AgPdGaO4 (space group #74); DFT-r2SCAN; electron effective mass 0.53 m₀
Na2PbSnCl6 (space group #146); r²SCAN+rVV10 (remark: doubtful); electron effective mass 1.60 m₀